* TiV₇ (space group R3̄m): r2SCAN cell volume (hexagonal axes, 48 atoms) 676.3 Å³